Simulation summary

With r2SCAN meta-GGA, we obtain for Gd2ZnTiO6 (space group P21/c) a Ti 3d electron count per atom (filled states) of 2.0, an occupied Ti 3d band center relative to the valence band maximum of -3.06 eV, an O 2p electron count per atom (filled states) of 5.0 and an occupied O 2p band center relative to the valence band maximum of -2.14 eV. Calculations on trigonal Ce6MnSi2S14 (space group P3, trigonal) with r2SCAN meta-GGA yield a formation enthalpy of -1.93 eV atom⁻¹.